Task: estimate the SevenNet-0 (machine-learned potential) result for Ba3Ti2SnO9 in Cmmm, orthorhombic.
Answer: cell volume V (30 atoms) 409.3 Å³ and volume per atom 13.64 Å³

Q: What does r2SCAN meta-GGA give for wadeite-type potassium tetrasilicate?
A: The cell volume is 361.2 Å³ and the number of formula units Z is 2.

Task: estimate the r2SCAN meta-GGA result for Cs3BP2 in C2/c, monoclinic.
Answer: unit cell volume 933.1 Å³, number of formula units Z 4 and volume per atom 38.88 Å³

Q: What does GGA-PBEsol give for ordered BaZr0.5Ti0.5O3 in P4/mmm, tetragonal?
A: The conventional cell volume (10 atoms) is 136.7 Å³.